Computed values

1. SnCrF4 in I4_1md: r²SCAN+U calculated Eg (nonpolar reference) 1.29 eV
2. wurtzite-derived Mg2SbN3 in Cmc2_1: r²SCAN calculated Eg (nonpolar reference) 1.78 eV